DFT results

Calculations on Cu2FeSiS4 in I-42m (calculated at 300 K) with DFT (r2SCAN) yield a median free path (heat carriers) of 170 nm, a median speed (heat carriers) of 2.8 km/s and a median lifetime (heat carriers) of 43 ps.